First-principles data

With r2SCAN+U, we obtain for orthorhombic Mo3Fe2O12 a site magnetic moment (max.) of 4.03 μ_B, a net magnetization of 0.00 T and an energy change from FM to the most stable non-FM ordering of -7 meV per magnetic atom. Experiment gives Mo3Fe2O12 (P21/c) an ordered moment of 4.34 μB (for Fe, neutron diffraction). Calculations on BiIrZr in F-43m, #216 with DFT (r2SCAN) yield a D_calc of 12.23 g/cc, an energy relative to competing phases of -137 meV per atom and a cohesive energy per atom of 5.80 eV/atom. With DFT (r2SCAN), we obtain for a (110) slab of D03 GaFe3 an E_vac − EF of 4.7 eV. With DFT (r2SCAN), we obtain for a (130) slab of CuYBaS3 in Cmcm, #63 (outermost layer Cu, subsurface Ba, from the bulk band edges) a surface ionization energy of 4.0 eV.